Computed values

With TASK, we obtain for Mn3Cu3Se8 (R-3m) (ferromagnetic alignment) a magnetization M of 0.64 μ_B/atom.

With PBE0, we obtain for Mg on Zn's site next to W on In's site in InGaZnO4 (P2/m) (an ordered alloy) a trap level Et − Ev (2+/+) of 2.99 eV.

With r2SCAN+SOC, we obtain for CB electrons in Ca3Te2S (P-3m1) a thermopower S with 1e+18 carriers/cm³ at 600 K of -585 μV/K, a thermopower S with 1e+19 carriers/cm³ at 600 K of -388 μV/K, a thermopower S with 1e+20 carriers/cm³ at 600 K of -199 μV/K and a thermopower S with 1e+21 carriers/cm³ at 600 K of -61 μV/K.

With r2SCAN meta-GGA, we obtain for AgZn4Ga3 (C2/m) (remark: metallic, and in good metals electrons carry most of the heat) a B/G of 4.92, a longitudinal wave velocity of 3.46 km s⁻¹, a S-wave velocity VS of 1.39 km s⁻¹, an average speed of sound of 1.57 km s⁻¹, a TD of 185 K and a theoretical minimum κL of 0.54 W/m·K.

With Eliashberg theory (on r2SCAN's linear response, with PBEsol's spin-orbit correction), we obtain for Na3Sn2 (R-3m) a linear specific heat coefficient γel (r2SCAN, incl. any SOC correction) of 6.20 mJ/(mol K²), a r2SCAN superconducting critical temperature from the anisotropic Eliashberg equations with any spin–orbit coupling (SOC) correction applied of 1.8 K, a λep (r2SCAN, with any SOC correction) of 0.62, a r2SCAN-based isotropic Migdal–Eliashberg critical temperature corrected for spin-orbit interaction where applicable of 1.1 K, a defect-free London length λL calculated with r2SCAN, including the spin-orbit correction if any of 116 nm and a coherence length ξ of the defect-free superconductor from r2SCAN, with any correction for spin-orbit interaction of 312 nm.

Calculations on BeSiP2 (I-42d) with optB86b-vdW yield a mass density of 2.46 g/cm3 and an energy above the lowest-energy combination of other phases of -135 meV/atom.

Calculations on In4Sn3O12 (310) (P1) (SnO3 termination above In3Sn2O6, from the bulk band edges) with r2SCAN meta-GGA yield an E_vac − E_VBM of 6.86 eV.

With AM05, we obtain for ordered Ta0.5Nb0.5 (Cmme) a ΔEf of 0.00 eV atom⁻¹.

With HSE06 hybrid DFT, we obtain for Ba8AuBi5 (I-4) a calculated Eg^dir of 1.17 eV, a calculated Eg (with SOC) of 0.56 eV and a calculated smallest same-k valence-to-conduction gap with SOC of 0.66 eV.

With r2SCAN meta-GGA, we obtain for Cr2BeB2 (P4/mbm) an abs(CQ) for Be of 0.118 MHz, a highest nuclear quadrupole resonance frequency of beryllium of 0.059 MHz, an electric field gradient (EFG) Vzz at boron nuclei of 0.38 ×10²¹ V/m², a B quadrupolar asymmetry parameter ηQ of 0.97, an abs(CQ) for B of 0.373 MHz and a highest nuclear quadrupole resonance frequency of boron of 0.214 MHz.

Calculations on FeNi12Sn3 (P4/mmm) with r2SCAN meta-GGA yield an electric field gradient (EFG) Vzz at iron nuclei of 0.75 ×10²¹ V/m² and a Fe quadrupolar asymmetry parameter ηQ of 0.00.

Calculations on TmCoC2 (Amm2) with r2SCAN meta-GGA yield an elastic modulus c44 of 154 GPa, an elastic modulus c55 of 90.0 GPa and an elastic modulus c66 of 90.5 GPa.

With r2SCAN+rVV10, we obtain for amorphous Hf65Zr19Y11Ti5 oxide (remark: a learned potential made the glass) a dielectric constant (electronic part) of 4.46 and an ε_static of 20.2.

Calculations on RbKMgCl4 (I4mm) with r2SCAN meta-GGA yield a lowest zone-centre optic mode frequency (negative when imaginary) of 61.08 cm^-1, an orientationally averaged electronic relative permittivity εr,∞ of 2.464, a polarization-averaged long-wavelength refractive index of 1.570 and a birefringence (ne − no) of -0.011.

With r2SCAN meta-GGA, we obtain for Ba2CuF6 (Cmce) a phonon free energy at 50 K of 39 meV/atom, a phonon free energy at 100 K of 35 meV/atom, a phonon free energy at 200 K of 18 meV/atom, a phonon free energy at 298 K of -9 meV/atom, a phonon free energy at 600 K of -133 meV/atom and a phonon free energy at 1000 K of -356 meV/atom.

Calculations on Cs2KNpO4 (P2/m) with r2SCAN shifted to the HSE06 gap yield a principal refractive index at 589 nm (51° from a) of 1.83, a refractive index n for 589 nm light polarised at 30° to the c axis of 1.95 and a b-axis refractive index at 589 nm of 2.04.